First-principles data

Calculations on ordered Ba2Ga3Al4Si0.5Ge0.5 in #121 with PBEsol (remark: doubtful) yield an average DOS within approximately ±0.4 eV of the Fermi level of 0.238 states/eV per atom.